With r²SCAN+SOC, we obtain for SnSi2S6 (space group C2/c) a spin-splitting energy ΔE (VB) of 0.00 meV, a linear spin-splitting coefficient for holes of 0.00 eV Å, a CB spin splitting of 0.00 meV and a k-linear conduction-band spin-splitting coefficient of 0.00 eV Å.

With r²SCAN+SOC, we obtain for potassium pyruvate (space group No. 14) a spin-splitting energy ΔE (VB) of 0.00 meV, a linear spin-splitting coefficient for holes of 0.00 eV Å, a CB spin splitting of 0.00 meV and a k-linear conduction-band spin-splitting coefficient of 0.00 eV Å.

With r²SCAN+SOC, we obtain for fluorcaphite (SrCa4(PO4)3F) a spin-splitting energy ΔE (VB) of 1 meV and a CB spin splitting of 0.00 meV.

With r²SCAN+SOC, we obtain for Ta3SCl7 (space group No. 8) a spin-splitting energy ΔE (VB) of 20 meV, a CB spin splitting of 11 meV and a k-linear conduction-band spin-splitting coefficient of 0.17 eV Å.

With r²SCAN+SOC, we obtain for Sr7GeN6 (space group Pbcn) a spin-splitting energy ΔE (VB) of 0.00 meV, a linear spin-splitting coefficient for holes of 0.00 eV Å, a CB spin splitting of 0.00 meV and a k-linear conduction-band spin-splitting coefficient of 0.00 eV Å.

With r²SCAN+SOC, we obtain for wolframite-type indium vanadate a spin-splitting energy ΔE (VB) of 0.00 meV, a linear spin-splitting coefficient for holes of 0.00 eV Å, a CB spin splitting of 0.00 meV and a k-linear conduction-band spin-splitting coefficient of 0.00 eV Å.

With r²SCAN+SOC, we obtain for NH4CdPO4·H2O (space group No. 62) a spin-splitting energy ΔE (VB) of 0.00 meV, a linear spin-splitting coefficient for holes of 0.00 eV Å, a CB spin splitting of 0.00 meV and a k-linear conduction-band spin-splitting coefficient of 0.00 eV Å.

Calculations on PtHI (space group No. 40) with r²SCAN+SOC yield a spin-splitting energy ΔE (VB) of 340 meV and a CB spin splitting of 210 meV.

With r²SCAN+SOC, we obtain for Rb4NaTl3Br8 (space group No. 166) a spin-splitting energy ΔE (VB) of 0.00 meV, a linear spin-splitting coefficient for holes of 0.00 eV Å, a CB spin splitting of 0.00 meV and a k-linear conduction-band spin-splitting coefficient of 0.00 eV Å.

With r²SCAN+SOC, we obtain for Na2Pb3HfS6 (space group C2/m) a spin-splitting energy ΔE (VB) of 0.00 meV, a linear spin-splitting coefficient for holes of 0.00 eV Å, a CB spin splitting of 0.00 meV and a k-linear conduction-band spin-splitting coefficient of 0.00 eV Å.

With r²SCAN+SOC, we obtain for Li2CaSiSe4 (space group I-42m) a spin-splitting energy ΔE (VB) of 0.00 meV, a linear spin-splitting coefficient for holes of 0.07 eV Å and a CB spin splitting of 0.00 meV.

With r²SCAN+SOC, we obtain for Tl2PtI4Br2 (space group No. 12) a spin-splitting energy ΔE (VB) of 0.00 meV, a linear spin-splitting coefficient for holes of 0.00 eV Å, a CB spin splitting of 0.00 meV and a k-linear conduction-band spin-splitting coefficient of 0.00 eV Å.

With r²SCAN+SOC, we obtain for CsNaOsO4 (space group No. 82) a spin-splitting energy ΔE (VB) of 12 meV, a CB spin splitting of 48 meV and a k-linear conduction-band spin-splitting coefficient of 0.21 eV Å.

With r²SCAN+SOC, we obtain for BaTaF7 (space group No. 11) a spin-splitting energy ΔE (VB) of 0.00 meV, a linear spin-splitting coefficient for holes of 0.00 eV Å, a CB spin splitting of 0.00 meV and a k-linear conduction-band spin-splitting coefficient of 0.00 eV Å.

With r²SCAN+SOC, we obtain for PdTiO4 (space group No. 109) a spin-splitting energy ΔE (VB) of 0.00 meV and a CB spin splitting of 0.00 meV.

Calculations on Li2UZrO6 (space group R3) with r²SCAN+SOC yield a spin-splitting energy ΔE (VB) of 73 meV, a CB spin splitting of 18 meV and a k-linear conduction-band spin-splitting coefficient of 0.08 eV Å.